Computed values

1. Li3SrGaSe4 (space group Pca21): r2SCAN meta-GGA net magnetic moment μ 0.00 μB/atom
2. CaLaPt (space group P4/mmm): r2SCAN meta-GGA net magnetic moment μ 0.00 μB/atom
3. Zr(TeO3)2 (space group Pa-3): r²SCAN+rVV10 net magnetic moment μ 0.00 μB/atom
4. MnC18N5H16O4 (space group P-1), +4.5% uniaxial strain along [001], other dimensions held: RS-DDH net magnetic moment μ 0.09 μB/atom
5. TiCoPdSn intermetallic (space group F4̄3m, no. 216): r2SCAN meta-GGA net magnetic moment μ 0.00 μB/atom
6. MnVRh₂ intermetallic (space group P4/mmm, no. 123), 3 + 3 superlattice: DFT (PBEsol) (remark: not the ground state; doubtful) net magnetic moment μ 0.77 μB/atom
7. barium thorium neptunium nitride Ba₃Th₂NpN₆ (space group C2/m, no. 12): r2SCAN meta-GGA net magnetic moment μ 0.00 μB/atom
8. BaUO3 (space group Imma): r²SCAN+U net magnetic moment μ 0.00 μB/atom
9. calcium iron silicide CaFe₂Si₂ (space group I4/mmm, no. 139): r2SCAN meta-GGA net magnetic moment μ 0.00 μB/atom
10. barium iron platinum phosphide BaFePtP₂ (space group F222, no. 22): optB88-vdW net magnetic moment μ 0.00 μB/atom
11. calcium zinc oxide CaZn₃O₄ (space group Pm3̄m, no. 221): r2SCAN meta-GGA net magnetic moment μ 0.00 μB/atom
12. dysprosium nickel silicide DyNi₂Si₂ (space group I4/mmm, no. 139): PBEsol+U net magnetic moment μ 1.03 μB/atom